Calculated properties

lead cadmium zinc selenide (PbCd2ZnSe4) in Cm, No. 8, Li on the Zn site, 1 in 4; HISS (remark: doubtful: the run may have ended in a false, metastable or unconverged electronic or spin state); calculated electronic gap between occupied and empty levels: 0.000 eV; total spin moment per cell: 0.000 μ_B; largest atomic spin magnetic moment: 0.090 μ_B
sodium yttrium scandium telluride (Na3YSc2Te6) in C2/m, No. 12; r²SCAN+rVV10; CBM effective mass: 0.62 m₀